Calculated properties

(dimethylamino)trimethylgermane at 150 °C was studied in B3LYP-D3(BJ) saddle energies with OrbMol vibrations in transition-state theory, where its log10 of the selectivity toward oxide equals 10.7.